According to r²SCAN+rVV10, orthorhombic potassium copper selenide (KCuSe) (Cmcm, No. 63) has a unit cell volume of 346.3 Å³, a number of formula units Z of 4 and a volume per atom of 28.86 Å³. At the DFT-r2SCAN level, cubic Sc-Hf-Co compound ScHfCo2 (Fm-3m, No. 225) shows a unit cell volume of 249.6 Å³ and a number of formula units Z of 4. According to DFT-r2SCAN, ScCo3Al2 (P-3m1) has a unit cell volume (Z = 2) of 150.8 Å³. According to DFT-PBEsol, cubic gold arsenide (Au2As) (Fm-3m, No. 225) has a unit cell volume of 236.4 Å³, a number of atoms in the cell of 12 and a volume per atom of 19.70 Å³. According to DFT-PBE, Hf3W2Si3 (P63/mcm) has a unit cell volume (16 atoms) of 266.5 Å³. According to DFT-PBEsol, orthorhombic GePtS2Se2 (Imm2, No. 44) has a unit cell volume (24 atoms) of 504.9 Å³. At the r²SCAN+rVV10 level, tetragonal CeBiNSe2 (P4/nmm, No. 129) shows a unit cell volume (Z = 2) of 238.8 Å³. At the DFT-r2SCAN level, rhombohedral Ba-Pd-Cu compound Ba2PdCu (R3m, No. 160) shows a unit cell volume (hexagonal axes) of 445.6 Å³, a number of formula units Z of 3 and a volume per atom of 37.13 Å³. According to DFT-r2SCAN, Ti3CN (P3112) has a unit cell volume (30 atoms) of 350.1 Å³. According to r²SCAN+U, monoclinic yttrium manganese tungsten oxide (Y11MnW12O48) (P2/m, No. 10) has a unit cell volume (Z = 1) of 928.1 Å³. According to DFT (LDA), rhombohedral bismuth manganese telluride (Bi2MnTe4) (R-3m, No. 166) has a unit cell volume (hexagonal axes, 21 atoms) of 616.6 Å³. At the r²SCAN+rVV10 level, orthorhombic rubidium cobalt selenide (Rb2CoSe2) (Ibam, No. 72) shows a unit cell volume of 618.8 Å³ and a number of formula units Z of 4. At the AM05 level, orthorhombic InAl2GaP3As (Amm2, No. 38) shows a unit cell volume of 360.7 Å³ and a number of atoms in the cell of 16. At the bond-order (force field) level, Cd3SeTe2 (C222) (remark: doubtful: it relaxed to a cell whose proportions differ from the given one's by over 8%) shows a unit cell volume of 339.1 Å³ and a number of formula units Z of 2. According to r²SCAN+D3(BJ), sphalerite (ZnS) has a unit cell volume of 153.2 Å³ and a number of atoms in the cell of 8. According to SevenNet-l3i5 (machine-learned potential), CuCo2Sn (P4/mmm) has a unit cell volume of 53.52 Å³ and a number of formula units Z of 1. At the DFT (LDA) level, trigonal Ga3AsSb2 (P3m1, No. 156) shows a unit cell volume of 155.7 Å³ and a number of atoms in the cell of 6. According to PBE+U, monoclinic Ag2VO3F (C2/c, No. 15) has a unit cell volume (56 atoms) of 870.8 Å³. At the DFT-r2SCAN level, Sr2FeTiO6 (R-3m) shows a unit cell volume (hexagonal axes, 60 atoms) of 700.2 Å³. According to DFT-PBE, orthorhombic cadmium zinc telluride (Cd3Zn2Te5) (Imm2, No. 44) has a unit cell volume (20 atoms) of 668.1 Å³. According to DFT (LDA), KTaSe2 (P-6m2) has a unit cell volume (Z = 1) of 84.93 Å³ and a volume per atom of 21.23 Å³. According to PET-OMat-S (machine-learned potential), orthorhombic Rb2PdTeSe (Imm2, No. 44) has a unit cell volume of 335.1 Å³ and a number of formula units Z of 2. At the PET-MAD-S 1.6 (machine-learned potential) level, cubic CaTiO3 (Pm-3m, No. 221) shows a unit cell volume (Z = 1) of 57.09 Å³. According to DFT-HSE06, Ta2Nb3CN4 (P3m1) has a unit cell volume (Z = 1) of 107.9 Å³ and a volume per atom of 10.79 Å³. At the MACE-MPA-0 (machine-learned potential) level, trigonal magnesium zinc oxide (MgZnO2) (P3m1, No. 156) shows a unit cell volume of 49.04 Å³ and a number of atoms in the cell of 4. According to MACE-MPA-0 (machine-learned potential), Zr2TiC3 (Immm) has a unit cell volume of 148.3 Å³ and a number of formula units Z of 2. At the DFT-r2SCAN level, LaLuS3 (Pnma) shows a unit cell volume of 487.1 Å³ and a number of atoms in the cell of 20. At the DFT-PBEsol level, trigonal tungsten aluminum nitride (WAlN2) (P3m1, No. 156) shows a unit cell volume of 88.54 Å³ and a number of formula units Z of 2. According to DFT-PBEsol, monoclinic Cs2Mg2BrCl2I3 (Pm, No. 6) has a unit cell volume of 351.7 Å³, a number of atoms in the cell of 10 and a volume per atom of 35.17 Å³. At the HSE06+D3 level, rhombohedral BeCN2 (R3m, No. 160) shows a unit cell volume (hexagonal axes) of 105.5 Å³, a number of atoms in the cell of 12 and a volume per atom of 8.790 Å³. At the vdW-DF2 level, tetragonal Mg-Y-Ga compound MgY3Ga2 (P4/mmm, No. 123) shows a unit cell volume (Z = 1) of 152.8 Å³ and a volume per atom of 25.47 Å³. According to DFT-r2SCAN, chalcopyrite AgAlTe2 has a unit cell volume of 491.5 Å³ and a number of atoms in the cell of 16.